First-principles data

Ba2CuSi2O7 [P-42_1m] by r²SCAN and HSE06 → electronic permittivity 2.93, ionic permittivity 5.69, refractive index 1.71, birefringence 0.042, reflectance below the gap 0.069, electronic polarisability 17.1 Å³ per formula unit
C9H8N2S [P43] by r²SCAN+rVV10 shifted to the HSE06 gap → refractive index at 589 nm (across c) 1.97, refractive index at 589 nm (along c) 2.02
CuSe2 on an AlGaN2(000-1) substrate by r2SCAN meta-GGA → interface energy 1.54 J/m²
P2SeO7 [Pa-3] by r2SCAN meta-GGA → shear modulus 23.8 GPa, Young's modulus 64.4 GPa, Poisson ratio 0.35, density 3.10 g/cm³, hydrostatic bulk modulus 73.7 GPa, universal anisotropy index 4.4
tetragonal Sr2NiMoO6(001) slab, outermost layer Sr2O2, subsurface NiMoO4, from the bulk band edges by HSE06 hybrid DFT → surface electron affinity 1.56 eV
HfNbMn4 [R3m] by r2SCAN meta-GGA → largest atomic moment 3.03 μB, magnetisation 0.58 T, size of the spin polarisation at Fermi level 20 %
Pd3Ag2 [P4/mmm], -1% isotropic strain within the (001) plane by DFT (PBEsol) → volume 15.2 Å³/atom
Na7Al2Sb5(100) slab [P2_1/m] by RPBE (remark: relaxed again to a volume 8% larger than its try's) → adsorption energy of C by RPBE 4.68 eV
InZr4S8 [R-3m] by r²SCAN+rVV10 → colour CIELAB (L*) 61, colour CIELAB (a*) 0.00, colour CIELAB (b*) -12, colour CIELAB (C*) 12
La2Ni3AgSi4 [P-4m2] by r2SCAN meta-GGA → electrons per atom (filled shells, Ag 4d) 9.6, band centre from the Fermi level (filled shells, Ag 4d) -5.73 eV, electrons per atom (filled shells, Si 3p) 3.0, band centre from the Fermi level (filled shells, Si 3p) -3.10 eV
Mo0.25W0.75O3 [P2_1/c], random substitutional alloy by r2SCAN meta-GGA → formation energy -2.25 eV/atom
GdPt2Si2 [P4/nmm] by r2SCAN meta-GGA (remark: the magnetic order is undecided) → largest atomic moment 7.09 μB, magnetisation 0.00 T, size of the spin polarisation at Fermi level 0.00 %, lead of parallel spins over the best other order -2 meV per magnetic atom